compound	space group	theory	result
HfFeGa5	P4/mmm	HSE06	unit cell volume 110.5 Å³; number of atoms in the cell 7
Ge3C	P3m1	MACE-MPA-0 (machine-learned potential)	unit cell volume 138.7 Å³; number of formula units Z 2
AcAuHg	P-6m2	PBE	unit cell volume 83.64 Å³; number of formula units Z 1
YRuGa3	Pm-3m	r2SCAN	unit cell volume 260.9 Å³; number of atoms in the cell 15
CsKTl2Se4	I422	LDA	unit cell volume 475.0 Å³; number of formula units Z 2; volume per atom 29.68 Å³
Ga2Al2PSb3	R3m	MS-B86bl	unit cell volume (hexagonal axes) 659.3 Å³; number of formula units Z 3
Na2Zn2Al7P9	P3m1	r2SCAN+rVV10	unit cell volume 400.2 Å³; number of atoms in the cell 20
LaVSe4	P-1	r2SCAN+rVV10	unit cell volume 348.1 Å³; number of atoms in the cell 12
CoMo2Si2	C2/m	PBEsol	unit cell volume (Z = 4) 260.7 Å³
Sn2AsTe	R-3m	MACE-MPA-0 (machine-learned potential)	unit cell volume (hexagonal axes, 12 atoms) 335.5 Å³
RhAl3S6	R-3	PET-OMat-S (machine-learned potential)	unit cell volume (hexagonal axes) 535.3 Å³; number of atoms in the cell 30
Ag3Ga2P3	P2	r2SCAN+rVV10	unit cell volume (72 atoms) 1374 Å³
Mg2Zn4S5Se	Pmm2	r2SCAN	unit cell volume (12 atoms) 205.8 Å³
FrPdH	Cmcm	r2SCAN	unit cell volume (Z = 4) 331.6 Å³; volume per atom 27.63 Å³
SrInAlF6	P312	rMS-RPBEl	unit cell volume 176.7 Å³; number of formula units Z 1
KBF4	Cc	PBE	unit cell volume 399.1 Å³; number of atoms in the cell 24; volume per atom 16.63 Å³
Bi2In2As3Br3	Cm	PBE+D3(BJ)	unit cell volume 578.4 Å³; number of formula units Z 2
ZnInGa3	Cm	PBEsol	unit cell volume 191.1 Å³; number of formula units Z 2
Pt4Mg3In5	P-43m	r2SCAN	unit cell volume (Z = 1) 255.3 Å³; volume per atom 21.27 Å³
stannite Cu2CdGeSe4	I-42m	r2SCAN	unit cell volume (Z = 2) 369.4 Å³
ScCrTeO6	P-31c	HSE06	unit cell volume (18 atoms) 200.3 Å³
Cd(SeCN)2	P21/c	r2SCAN	unit cell volume 298.3 Å³; number of formula units Z 2; volume per atom 21.31 Å³
InGaAl2P4	Amm2	r2SCAN	unit cell volume 346.3 Å³; number of formula units Z 2
Cs4NiOF4	P4/nmm	r2SCAN+U	unit cell volume (20 atoms) 453.2 Å³